Calculations on Ta2Nb2CN in P-3m1 with r2SCAN yield a density of 11.57 g/cm³, an average distance from each atom to its closest neighbor of 2.181 Å, a lattice parameter along the a axis of 3.117 Å, a c of 9.791 Å and a mean Nb-site bond distance (CN = 3) of 2.173 Å.
Calculations on Cu3Co(OH)6Cl2 in C2/m with r2SCAN+U yield a H 1s electron count per atom (filled states) of 0.3, a DOS-weighted average of E − E_VBM over occupied H 1s states of -6.32 eV, a Cl 3p electron count per atom (filled states) of 5.6 and a DOS-weighted average of E − E_VBM over occupied Cl 3p states of -1.68 eV.
With PBEsol, we obtain for YBiOS2 in Ima2 a lattice parameter along the a axis of 5.577 Å, a lattice parameter b of 6.681 Å, a c of 10.76 Å, a density of 6.263 g/cm³ and an average distance from each atom to its closest neighbor of 2.434 Å.
Calculations on Na4CuP2 in R-3m with MACE-MPA-0 (machine-learned potential) yield a Hill shear modulus of 12.21 GPa, a Hill Young's modulus EH of 32.67 GPa, an elastic stiffness coefficient c11 of 64.15 GPa, an elastic stiffness coefficient c12 of 21.63 GPa, an elastic stiffness coefficient c13 of 16.13 GPa and an elastic stiffness coefficient c33 of 65.59 GPa.
Calculations on antifluorite K2Te with r2SCAN+rVV10 yield a CBM effective mass of 0.32 m0.
Calculations on ordered Mn3Si1.5Ge0.5 in R3m with SOGGA yield a density of states within about 0.2 eV of the Fermi energy of 0.930 states/eV per atom, a spin polarisation near the Fermi level of 64.57 % and a largest local magnetic moment (spin contribution) of 1.020 μ_B.
With r2SCAN, we obtain for CrFeB in Pnma a magnetization of 1.19 T and a spin polarization P at the Fermi energy of 16 %.
With r2SCAN, we obtain for Rb2Pt(CO3)2 in C2/m an EFG Vzz (Rb) of 1.33 ×10²¹ V/m², a Rb quadrupolar asymmetry parameter ηQ of 0.52, an abs(CQ) for Rb of 4.30 MHz, a highest Rb NQR frequency of 2.25 MHz, an EFG Vzz (C) of 2.90 ×10²¹ V/m² and a C quadrupolar asymmetry parameter ηQ of 0.45.
With r2SCAN, we obtain for substitutional Cs on the Ba site (site 1 of 3) in hexagonal perovskite Ba5Ta4O15 (1 in 5) a lattice parameter along the a axis of 5.847 Å, a c of 11.78 Å, a ⟨d⟩ from the doped site to its 12 NNs of 2.920 Å and a ΔV_atom/V_atom of 1.017 %.
With r2SCAN + SOC, we obtain for holes in Ba2AuSb in Fm-3m (remark: The undoped crystal's own electrons and holes change the coefficient by 10 μV/K or more up to 10¹⁹ per cm³ at 900 K, and the second set's often at heavier doping and lower temperature too. Those values hang on the gap, and on giving electrons and holes the same relaxation time. r2SCAN usually makes a gap too narrow. HSE06 gives these bands a gap of 0.90 eV) a (PF/τ)_max (300 K) of 30 ×10¹⁰ W/(m K² s), a (PF/τ)_max (600 K) of 81 ×10¹⁰ W/(m K² s) and a (PF/τ)_max (900 K) of 120 ×10¹⁰ W/(m K² s).
Calculations on MnFe4Ga3 in I4/mmm with r2SCAN yield an E_f of -0.08 eV atom⁻¹.
With r2SCAN, we obtain for Rb6NpO6 in R-3 an energy above the convex hull of 0.0 meV/atom, a cohesive energy of 4.05 eV atom⁻¹, a density of 5.01 g/cm³ and a SOC-corrected formation energy of -2.078 eV atom⁻¹.
Calculations on the cubic HfN(100)/cubic Th3P4(100) contact with r2SCAN+rVV10 with HSE06 band edges (remark: this method failed a lab check: a barrier's change between two metals on one substrate) yield a ΦBn of -0.24 eV and a ΦBp of 0.78 eV.
Calculations on Ca6SnO8 in Fm-3m with PBEsol, with the gap widened to HSE06's yield an optical dielectric constant ε∞ with the gap opened to match HSE06 of 3.2 and a static dielectric constant with the band gap corrected to the HSE06 value of 12.6.
With r2SCAN+rVV10 with HSE06 band edges, we obtain for Ti(0001) on SrF2(111) (fluorite structure) a ΦBn of 1.82 eV.
Calculations on KCu2Au3 in P6/mmm (spin-orbit: if heavy) with Eliashberg theory (on r2SCAN's linear response, with PBEsol's spin-orbit correction) yield an isotropic Eliashberg Tc of 0.0 K, an anisotropic Eliashberg Tc with the r2SCAN functional (incl. SOC correction, if any) of 0.0 K, an electron-phonon coupling constant of 0.28, an α²F-weighted log-average phonon energy from r2SCAN, including any correction for SOC of 9.5 meV, a Sommerfeld coefficient γ (r2SCAN, SOC-corrected where applicable) of 4.81 mJ/(mol K²) and a λ⟨ω²⟩ (r2SCAN, with any SOC correction) of 35 meV².
With HISS, we obtain for Ti3In in P4/mmm an average volume per atom of 17.9 Å3/atom.
With MACE-MPA-0 (machine-learned potential), we obtain for ordered Cs0.4K0.6Cl0.2I0.8 in Immm an average volume per atom of 48.7 Å3/atom.
Calculations on HfTa2Co9 in R-3m with r2SCAN yield a magnetization of 1.01 T and a spin polarization P at the Fermi energy of -36 %.
With r2SCAN+rVV10, we obtain for C6H4PbS2 in P21/c an n-type DOS effective mass of 1.0 m0, a conduction band effective density of states Nc at 300 K of 2.6e+19 cm⁻³, an energy distance from the lowest conduction band to the next of 0.00 eV, a hole effective mass mp* of 1.2 m0, a hole density-of-states effective mass of 3.6 m0 and a valence band effective density of states Nv at 300 K of 1.7e+20 cm⁻³.
Calculations on Sr2B2O5 in P21/c with r2SCAN yield a b-axis hole effective mass of 1.9 m0 and a hole mass 34° off the c-axis of 21 m0.
With r2SCAN shifted to the HSE06 gap, we obtain for SrMg2Hf2O7 in I4/mmm a n⊥c (λ = 589 nm) of 1.92 and an index of refraction along c at a wavelength of 589 nm of 1.91.
Calculations on MnSnVO6 in P21/c with r2SCAN+U+rVV10 yield an E_f of -2.07 eV atom⁻¹.
With r2SCAN, we obtain for TaV2Au2 in I4/mmm a reflectance at 450 nm of 58 %, a reflectance at 550 nm of 57 %, a reflectance at 633 nm of 56 % and a reflectance at 650 nm of 56 %.